First-principles data

compound; space group; method; volume of the conventional unit cell (16 atoms) [Å³]
BiMg3Li4; #229; DFT (PBEsol); 321.9